LaRhSe3 (space group Pnma) / r²SCAN / bulk modulus K 85 GPa
Hf3Zr2Mn (space group Cmmm) / r²SCAN / bulk modulus K 115 GPa
NbPdPt2 (space group Pmmn) / r²SCAN / bulk modulus K 255 GPa
CaY3Au2 (space group Pmc21) / r²SCAN / bulk modulus K 61 GPa
Pd2AuZn (space group I4/mmm) / r²SCAN / bulk modulus K 162 GPa
TiTaSi2As2 (space group P4mm) / r²SCAN / bulk modulus K 152 GPa
Hf2MoCr3 (space group R-3m) / r²SCAN / bulk modulus K 108 GPa
Y6BiAs2P3 (space group C2/m) / r²SCAN / bulk modulus K 80 GPa
Mg7Mo2O10 (space group C2/m) / r²SCAN+U / bulk modulus K 137 GPa
Mn2RuSn (space group I-4m2) / r²SCAN / bulk modulus K 135 GPa
YScN2 (space group P4/mmm) / r²SCAN / bulk modulus K 186 GPa
monoclinic GeP (space group C2/m) / r²SCAN+rVV10 / bulk modulus K 34 GPa
AgCuCdGeSe4 (space group I-4) / r²SCAN+rVV10 / bulk modulus K 62 GPa
alpha-VO(SO4) (space group P4/n) / r²SCAN+U+rVV10 / bulk modulus K 62 GPa
orthorhombic perovskite NaMnF3 / r²SCAN+D3 / bulk modulus K 69 GPa
BaNi4Sn12 (space group Im-3) / r²SCAN / bulk modulus K 73 GPa
Mg2ZnO3 (space group Immm) / r²SCAN / bulk modulus K 175 GPa
La6Sn2C (space group Fm-3m) / r²SCAN / bulk modulus K 43 GPa
MgIrBi (space group F-43m) / r²SCAN / bulk modulus K 94 GPa
YAl(BO3)2 (space group R-3) / r²SCAN / bulk modulus K 182 GPa
TiNiCuAl (space group P63mc) / EAM (force field) / bulk modulus K 78 GPa
Cu2Sb-type MnAlGe (space group P4/nmm) / r²SCAN / bulk modulus K 110 GPa
Ag2ZrTe3 (space group C2/m) / r²SCAN+rVV10 / bulk modulus K 41 GPa
LaPt6B2 (space group P6/mmm) / r²SCAN / bulk modulus K 183 GPa
Ba3Ag2Si2 (space group C2/m) / r²SCAN / bulk modulus K 32 GPa
Heusler Ni2MnSi / r²SCAN / bulk modulus K 195 GPa
NbVIr10 (space group C2/m), same cell size and shape as ZrNbIr10 / r²SCAN / bulk modulus K 286 GPa
Sc8Ni2Ru (space group C2/m) / r²SCAN / bulk modulus K 83 GPa
inverse perovskite Dy3InN / r²SCAN / bulk modulus K 96 GPa
CaMgAl (space group Imma) / r²SCAN / bulk modulus K 43 GPa
HgZnI4 (space group I-4) / r²SCAN / bulk modulus K 8 GPa
TiMnFe4 (space group F-43m) / r²SCAN / bulk modulus K 155 GPa